Calculated properties

At the DFT (r2SCAN) level, KMnF4 (C2/c) shows a volume of the unit cell (Z = 4) of 342.2 Å³.
At the DFT (PBEsol) level, H6 Ir1 K1 Li2 (P-3m1) shows a volume of the unit cell (10 atoms) of 130.5 Å³ and a volume per atom of 13.05 Å³.
According to DFT (r2SCAN), Ga2 Li3 Ni1 (P3m1) has a conventional cell volume (Z = 2) of 157.6 Å³.
At the r2SCAN+rVV10 level, HgSn2As2 (R-3m) shows a unit cell volume (hexagonal axes, Z = 3) of 380.6 Å³ and a volume per atom of 25.37 Å³.
According to DFT (r2SCAN), B2 F2 Li2 O3 (R32) has a unit cell volume (hexagonal axes, Z = 3) of 246.8 Å³.
At the SevenNet-0 (machine-learned potential) level, Al1 In1 Lu1 O6 Sc1 (R3) shows a unit-cell volume (hexagonal axes, 30 atoms) of 385.0 Å³.
According to DFT (r2SCAN), Fe1 La6 S14 Sn2 (P3) has a cell volume (Z = 1) of 560.3 Å³ and a volume per atom of 24.36 Å³.
At the PET-OMat-S (machine-learned potential) level, InGa4P5 (Imm2) shows a volume of the unit cell (20 atoms) of 437.8 Å³.